| compound | space group | method | conventional cell volume [Å³] | number of atoms in the cell |
|---|---|---|---|---|
| TiNbGe | Ima2 | DFT-PBEsol | 194.1 | 12 |